Computed values

1. La5O12Y3 (I212121, #24): DFT (r2SCAN) (remark: signs depend on the cell's orientation) piezoelectric strain coefficient (d14) -0.4 pC/N, piezoelectric strain coefficient (d25) -0.3 pC/N, piezoelectric strain coefficient (d36) -1.1 pC/N
2. Cu4Hf2Si4Y (Immm, #71): DFT (r2SCAN) mean interband ε2 from 800 to 2500 nm 22
3. C3Hf2Nb2 (C2/m, #12): DFT (r2SCAN) unscreened plasma energy of free electrons 3.79 eV, least unscreened plasma energy over polarisations 3.14 eV, lowest plasmon 21.86 eV, sunlight absorbed by an opaque piece 49 %, daylight through a 10 nm film 31 %, width of hyperbolic range 0.00 eV
4. Au4CuY5 (P4/mmm, #123): DFT (r2SCAN) interband ε2 (0.5 eV) 54, interband ε2 (0.75 eV) 49, interband ε2 (1 eV) 31, interband ε2 (1.25 eV) 12, interband ε2 (1.5 eV) 6.2, interband ε2 (2 eV) 5.0
5. 4H-SiC (0001) with a HfN overlayer: DFT (r2SCAN) interface energy 0.67 J/m²
6. InK2NaP2 (Ibam, #72): r2SCAN+rVV10 electron density of states mass 0.20 m_e, effective density of conduction states at 300 K 2.2e+18 per cm³, distance to the next conduction band 0.43 eV, hole mass 1.4 m_e, hole density of states mass 2.9 m_e, effective density of valence states at 300 K 1.2e+20 per cm³
7. MgAl2S4 (Pnma), S vacancy, site 8d at 0.16 0.5 0.24: r2SCAN with HSE06 band edges (remark: further charges may be stable) transition level above valence band (+2/0) 2.37 eV, transition level below conduction band (+2/0) 1.69 eV, transition level above valence band (0/-1) 3.88 eV, transition level below conduction band (0/-1) 0.19 eV
8. (11-1) CdHgO2 surface (C2/m, #12), top layer O, then HgCd, from the bulk band edges: hybrid DFT (HSE06) surface electron affinity 4.22 eV
9. AcF8HgK2 (P-1, #2): hybrid DFT (HSE06) sizes of the largest moments within atomic spheres (Hg) 0.34 μB, sizes of the largest moments within atomic spheres (F) 0.17 μB
10. Nb2ScSi (P4/mmm, #123): PET-OMat-S (machine-learned potential) (remark: doubtful: the cell is unstable against strain in DFT) bulk modulus 127 GPa
11. CaP2Pd2Sr (P-3m1, #164): DFT (r2SCAN) absorption of a small sphere in water (400 to 700 nm) 28 μm²/μm³, absorption of a small sphere in water (700 to 1350 nm) 6.4 μm²/μm³
12. SeTe2V3 (Cmcm, #63): r2SCAN+rVV10 density 6.40 g/cm³, energy above competing phases 14 meV/atom, cohesive energy 4.52 eV/atom
13. Bi2ClErO4 (P4/mmm, #123), F_O defect: hybrid DFT (HSE06) (remark: 4f levels left out) transition level above valence band (+1/0) 2.45 eV, transition level below conduction band (+1/0) 0.00 eV
14. C14H12BrClOS (P1, #1): r2SCAN+rVV10 shifted to the HSE06 gap refractive index at long wavelengths 1.80, electronic permittivity 3.25, refractive index at 589 nm 1.85, birefringence at long wavelengths 0.117, birefringence at 589 nm 0.134, Abbe number 25
15. MgPdSn2 (Cmcm): DFT (r2SCAN) reflectance (450 nm) 64 %, reflectance (550 nm) 63 %, reflectance (633 nm) 63 %, reflectance (650 nm) 64 %
16. wurtzite BeO (P63mc), at 600 K: DFT (r2SCAN) frequency below which heat is carried (50%) 400 cm-1, frequency below which heat is carried (90%) 570 cm-1